DFT results

Np1 S6 Sr2 U1 (P21/c); r²SCAN+rVV10; energy above hull 39 meV/atom; cohesive energy 5.41 eV/atom; density 5.35 g/cm³; formation energy with spin-orbit coupling -2.081 eV/atom
Br8 Hg2 Rb1 Ru1 (P-1); r²SCAN+rVV10; energy above hull 19 meV/atom; cohesive energy 2.47 eV/atom; density 5.59 g/cm³; formation energy with spin-orbit coupling -0.731 eV/atom
C10H7F3N2O2S (P-1); r²SCAN+rVV10; energy above hull 361 meV/atom; cohesive energy 4.94 eV/atom; density 1.81 g/cm³
RbSrPO4 (rubidium strontium orthophosphate) (P21/m); r²SCAN; energy above hull 37 meV/atom; cohesive energy 5.31 eV/atom; density 3.69 g/cm³